Simulation summary

Task: estimate the r²SCAN result for Hf$_{2}$Ga$_{3}$ in contact with gallium arsenide (100).
Answer: interfacial energy 0.80 J/m²

Task: estimate the r2SCAN+rVV10 result for C$_{7}$H$_{6}$AgF$_{3}$N$_{4}$O$_{3}$S (space group P2$_{1}$, #4).
Answer: electron DOS effective mass 4.3 mₑ, effective DOS N$_{c}$ (T = 300 K) 2.3e+20 per cm³, energy offset of the second conduction band from the first 0.00 eV, m$_{h}$ 4.1 mₑ, m*$_{DOS}$,h 6.9 mₑ and valence band effective density of states N$_{v}$ at 300 K 4.5e+20 per cm³

Q: What does r2SCAN+rVV10 give for Fd-3m magnesium orthogermanate (111) on P6$_{3}$/mmc InGaO$_{3}$ (0001)?
A: The work of separation per unit area is 2.66 J/m², the shortest distance across the interface is 1.81 Å and the interface dipole (ID) is 2.58 eV.

Task: estimate the PET-MAD-S 1.6 (machine-learned potential) result for MgZn$_{3}$Y$_{2}$Si$_{4}$ (space group Fmmm, #69).
Answer: atomic volume 18 Å^3/atom

Task: estimate the r2SCAN+U result for BaCoPtO$_{4}$ (space group P2$_{1}$/m, #11).
Answer: maximum on-site magnetic moment 2.60 μ_B, magnetization 0.00 T and energy change from FM to the most stable non-FM ordering -1 meV per magnetic atom

Task: estimate the r2SCAN+rVV10 with HSE06 band edges result for Cmcm NaAlF4(010) on P-31m CaSb2O6(10-12).
Answer: VBM of the film relative to the substrate -1.44 eV and CBM of the film relative to the substrate 3.05 eV

Task: estimate the r²SCAN result for epsilon-Mg$_{2}$(PO$_{4}$)(OH) (at 300 K).
Answer: frequency at which the normalised accumulated lattice thermal conductivity reaches 90% 240 cm-1

Q: What does r²SCAN give for ZrTi$_{2}$Ni$_{3}$PdAs$_{4}$ (space group Pm, #6)?
A: The V$_{zz}$(Zr) is -2.75 ×10²¹ V/m², the zirconium electric field gradient (EFG) asymmetry parameter is 0.34, the unsigned quadrupole coupling constant (QCC) of Zr is 11.7 MHz and the highest ν$_{NQR}$(Zr) is 3.43 MHz.